With r²SCAN+D3(BJ), we obtain for ordered Rb0.8K0.2H (space group R-3m) (remark: doubtful) an electron effective mass of 0.50 electron masses.
With PBEsol, we obtain for YGeNO2 (space group I212121) (on the lattice of YTiNO2) an electron effective mass of 0.37 electron masses.
Calculations on CuNpI6 (space group C2/m) with r²SCAN+rVV10 yield an electron effective mass of 3.60 electron masses.
With r2SCAN, we obtain for ordered ZnSe0.875S0.125 (space group F-43m) an electron effective mass of 0.14 electron masses.